{"compound": "monoclinic hafnium oxide", "system": "strontium–titanium complex (SrHf–TiHf)", "method": "HSE06", "remark": "the host may rearrange around Sr_Hf–Ti_Hf(0)", "metastable acceptor ionization energy (0/-1) [eV]": 1.54, "metastable (0/-1) acceptor level below the conduction band [eV]": 4.15}